C4 Si1 Ti1 W2 in P3m1, trigonal was studied in HSEsol (remark: doubtful: the average over energy may be far from the value at the Fermi level itself, and can even change the other way), where its DOS within ~0.4 eV of EF equals 0.310 states/eV per atom.
ZrPt4Se8Te2 in P3m1 was studied in DFT (LDA), where its DOS within ~0.4 eV of EF equals 0.327 states/eV per atom.
Mo1 Ta7 in Cmmm, orthorhombic was studied in DFT-PBEsol, where its DOS within ~0.4 eV of EF equals 1.175 states/eV per atom, its Voigt–Reuss–Hill shear modulus equals 69.72 GPa, its E_VRH equals 188.8 GPa and its Voigt-Reuss-Hill Poisson ratio ν_VRH equals 0.354.
Al3 As1 P2 in C2/m, monoclinic (C2/m-type ordering) was studied in rVV10, where its DOS within ~0.4 eV of EF equals 0.338 states/eV per atom.
A neutral interstitial H atom in Rh2 Ru1 in P3̄m1, trigonal (27 atoms per supercell) was studied in MGGAC, where its DOS within ~0.4 eV of EF equals 1.054 states/eV per atom.
Within DFT-PBEsol, Pd substituting for Pt (next to 12 Pt) in Ru2Pt3 in R-3m (1 in 21) is found to have a DOS within ~0.4 eV of EF of 1.059 states/eV per atom.
Ge substituting for Al (next to 2 Al, 8 Cu and 2 Ti) in TiNiCu4Al2 in Pmmm (under +1% of biaxial strain in the (010) plane ({100} on the underlying tetragonal axes), 25% Ge) was studied in DFT (LDA), where its DOS within ~0.4 eV of EF equals 0.561 states/eV per atom.
Within DFT (LDA), N1 Si2 Sr1 Zn2 in Fmmm, orthorhombic is found to have a DOS within ~0.4 eV of EF of 0.210 states/eV per atom.